Computed values

ZnAgCa (No. 12)
functional: r2SCAN+rVV10
volume of the conventional unit cell: 257.0 Å³
number of atoms in the cell: 12

Au2CuSn (Pm)
functional: DFT-PBEsol
volume of the conventional unit cell (4 atoms): 71.46 Å³
volume per atom: 17.87 Å³

AlCr4B5 (No. 63)
functional: DFT (r2SCAN)
volume of the conventional unit cell: 346.0 Å³
number of formula units Z: 4

BiNi2MgY4F (No. 140)
functional: DFT (r2SCAN)
volume of the conventional unit cell (Z = 4): 789.1 Å³

Sn2In3AlS2 (No. 5)
functional: MACE-MPA-0 (machine-learned potential)
volume of the conventional unit cell: 476.8 Å³
number of formula units Z: 2

AlAgCo6 (No. 166)
functional: DFT (r2SCAN)
volume of the conventional unit cell (hexagonal axes): 291.4 Å³
number of formula units Z: 3

KBCl4 (No. 36)
functional: DFT-PBE
volume of the conventional unit cell (24 atoms): 747.6 Å³
volume per atom: 31.15 Å³

Pt5Fe4Nb (No. 123)
functional: MACE-MPA-0 (machine-learned potential)
volume of the conventional unit cell (10 atoms): 144.6 Å³

Pd3Cu2Ge4 (P63/mmc)
functional: DFT (r2SCAN)
volume of the conventional unit cell (Z = 2): 284.2 Å³
volume per atom: 15.79 Å³

GaCsPH (No. 156)
functional: DFT (r2SCAN)
volume of the conventional unit cell (4 atoms): 92.06 Å³

Ni3Fe9Nb2P7 (No. 174)
functional: DFT (r2SCAN)
volume of the conventional unit cell: 241.5 Å³
number of atoms in the cell: 21
volume per atom: 11.50 Å³

GaCuSr (No. 129)
functional: DFT-PBEsol
volume of the conventional unit cell (6 atoms): 136.3 Å³

Sn3AlZn4Ca2 (No. 21)
functional: SG4
volume of the conventional unit cell (20 atoms): 432.5 Å³

W2O3 (No. 167)
functional: r2SCAN+U
volume of the conventional unit cell (hexagonal axes): 349.8 Å³
number of formula units Z: 6

Sn2TiO4 (No. 135)
functional: DFT (r2SCAN)
volume of the conventional unit cell (28 atoms): 431.5 Å³

AlIn3Sb2Bi2 (No. 42)
functional: MACE-MPA-0 (machine-learned potential)
volume of the conventional unit cell: 1017 Å³
number of formula units Z: 4

rh-In2O3
functional: PBEsol+D3(BJ)
volume of the conventional unit cell (hexagonal axes, 30 atoms): 383.8 Å³
volume per atom: 12.79 Å³

Ga2Na2S3Se (No. 6)
functional: PET-MAD-S 1.6 (machine-learned potential)
remark: doubtful: it relaxed to a cell whose proportions differ from the given one's by over 8%
volume of the conventional unit cell: 173.8 Å³
number of formula units Z: 1
volume per atom: 21.73 Å³

VK3Te4 (No. 217)
functional: HSE03
volume of the conventional unit cell: 620.6 Å³
number of atoms in the cell: 16
volume per atom: 38.79 Å³

GeVTe6 (No. 12)
functional: r2SCAN+rVV10
volume of the conventional unit cell: 946.2 Å³
number of formula units Z: 4

Ta3W13SnSb (I4mm)
functional: DFT (r2SCAN)
volume of the conventional unit cell: 623.2 Å³
number of atoms in the cell: 36
volume per atom: 17.31 Å³

NiLaSi (No. 109)
functional: HISS
volume of the conventional unit cell (12 atoms): 243.3 Å³
volume per atom: 20.27 Å³

L12 Ag3Mg
functional: PET-OMAD-S (machine-learned potential)
volume of the conventional unit cell (Z = 1): 67.72 Å³

Hf15N16 (Im-3m)
functional: DFT (r2SCAN)
volume of the conventional unit cell: 734.7 Å³
number of atoms in the cell: 62

Hg7S5Se2 (No. 160)
functional: PET-OMAD-S (machine-learned potential)
volume of the conventional unit cell (hexagonal axes, 42 atoms): 1104 Å³
volume per atom: 26.28 Å³

NaCl-type BaSe
functional: DFT-PBEsol
volume of the conventional unit cell: 281.0 Å³
number of formula units Z: 4
volume per atom: 35.12 Å³

C11H7AuIN (No. 2)
functional: rVV10
volume of the conventional unit cell: 533.6 Å³
number of formula units Z: 2
volume per atom: 12.71 Å³

Al2Ga3InP6 (No. 115)
functional: GFN1-xTB (tight binding)
volume of the conventional unit cell (12 atoms): 270.9 Å³
volume per atom: 22.57 Å³

NiPtCuW (No. 119)
functional: r2SCAN+rVV10
volume of the conventional unit cell (Z = 2): 104.4 Å³

rocksaline MoMgN2
functional: DFT (r2SCAN)
volume of the conventional unit cell: 80.00 Å³
number of formula units Z: 2

Y5In2Bi2 (Cmce)
functional: r2SCAN+rVV10
volume of the conventional unit cell (Z = 4): 1048 Å³

AmBa2TeO6 (No. 148)
functional: DFT (r2SCAN)
volume of the conventional unit cell (hexagonal axes): 972.6 Å³
number of formula units Z: 6